r2SCAN+U predicts that SrCo4O8 (space group C2/m) has a net moment of 0.00 μB/formula unit.

r²SCAN predicts that TaAl12Sr7O24Se2 (space group P1) (remark: the magnetic order is undecided) has a magnetic moment per formula unit of 1.00 μB.

r2SCAN+rVV10 predicts that barium cadmium fluoride (BaCdF4) (space group Cmc21) has a total spin moment of 0.00 μB per formula unit.

r²SCAN predicts that scandium zirconium carbide (ScZr7C8) (space group Fm-3m) has a net magnetic moment of 0.00 μB/formula unit.

r2SCAN+rVV10 gives MnPd6Bi (space group P4/mmm) (remark: the magnetic order is undecided) a magnetic moment of 4.93 μB per formula unit.

HSEsol gives rubidium indium telluride (RbInTe2) (space group I4/mcm) a magnetic moment of 0.00 μB/formula unit.

optB86b-vdW predicts that yttrium titanium selenide (YTi3Se) (space group P4/nmm) has a magnetic moment per formula unit of 0.00 μB.

HSE06 predicts that Mn2SiO6 (space group P42/mnm) has a net magnetic moment of 0.00 μB per formula unit.